DFT results

GFN1-xTB (tight binding) gives GeSi3 (Fmm2) a conventional cell volume of 379.2 Å³ and a number of formula units Z of 4.

rev-vdW-DF2 predicts that TiGeI6 (R-3) has a conventional cell volume (hexagonal axes, Z = 3) of 934.1 Å³ and a volume per atom of 38.92 Å³.

r²SCAN predicts that ScC (Immm) has a conventional cell volume (8 atoms) of 104.2 Å³.

PET-OMat-S+D3(BJ) (machine-learned potential) gives Sc3GaAl2N6 (Amm2) a conventional cell volume (Z = 2) of 283.2 Å³.